Calculated properties

## Co3Pt4Ni in I4/mmm, neutral Co vacancy (next to 4 Ni and 8 Pt), 32-atom cell, from the pure elements
DFT-r2SCAN results
defect formation enthalpy ΔH_f: 1.08 eV

## In7GaSe6S2 in P3m1, trigonal, neutral missing sulfur atom (site 2 of 2), 48-atom simulation cell, with respect to the elemental phases
r2SCAN+D4 results
defect formation enthalpy ΔH_f: 2.91 eV

## Sr2P2Se6 in P21/c, neutral Sr vacancy, Sr-rich
r2SCAN+rVV10 results
defect formation enthalpy ΔH_f: 7.59 eV

## B13C3N12 in P-6, hexagonal, neutral missing nitrogen atom, at the N-rich extreme
DFT-r2SCAN results
defect formation enthalpy ΔH_f: 5.11 eV

## ordered TaW0.5Mo0.5 in F-43m, cubic, neutral missing molybdenum atom, 32-atom simulation cell, with respect to the elemental phases
MS1 results
defect formation enthalpy ΔH_f: 4.56 eV

## Ba3BiP in Pnma, orthorhombic, neutral missing bismuth atom, at the Bi-rich extreme
r2SCAN+rVV10 results
defect formation enthalpy ΔH_f: 3.24 eV

## Ag5PS4Cl2 in Cm, monoclinic, neutral silver self-interstitial, 36-atom simulation cell, with respect to the elemental phases
WC results
remark: doubtful: it includes the strain energy of another functional's geometry
defect formation enthalpy ΔH_f: 1.35 eV

## calcite-type FeBO3 in R-3c, rhombohedral, neutral missing iron atom, at the Fe-rich extreme
r2SCAN+U results
defect formation enthalpy ΔH_f: 9.17 eV

## MgCd3Zn2O6 in Pm, neutral Cd vacancy (site 3 of 3), 24-atom cell, from the pure elements
DFT-r2SCAN results
defect formation enthalpy ΔH_f: 5.38 eV

## Pb7STe6 in C2/m, monoclinic, neutral sulfur self-interstitial, 42-atom simulation cell, with respect to the elemental phases
DFT-r2SCAN results
defect formation enthalpy ΔH_f: 0.93 eV

## BaMgGe in P213, neutral Ba vacancy, 24-atom cell, from the pure elements
DFT-HSE06 results
remark: doubtful: it includes the strain energy of another functional's geometry
defect formation enthalpy ΔH_f: 3.74 eV

## Mg6NiO8 in Fm-3m, cubic, neutral missing magnesium atom, at the Mg-rich extreme
r2SCAN+U results
defect formation enthalpy ΔH_f: 9.30 eV

## Sr4Hf3TiO12 in P-1, neutral O vacancy, O-rich
DFT-r2SCAN results
defect formation enthalpy ΔH_f: 6.30 eV

## ordered CdS0.4Te0.6 in Imm2, orthorhombic, neutral missing cadmium atom (next to 4 Te), 30-atom simulation cell, with respect to the elemental phases
AM05 results
remark: doubtful: it includes the strain energy of another functional's geometry
defect formation enthalpy ΔH_f: 2.34 eV

## Ga2B5N6As in Cm, monoclinic, neutral missing nitrogen atom (site 4 of 6), 42-atom simulation cell, with respect to the elemental phases
MS1 results
remark: doubtful: it includes the strain energy of another functional's geometry
defect formation enthalpy ΔH_f: 2.03 eV

## Sc2ZrN2 in Immm, orthorhombic, neutral missing scandium atom, at the Sc-rich extreme
DFT-r2SCAN results
defect formation enthalpy ΔH_f: 3.59 eV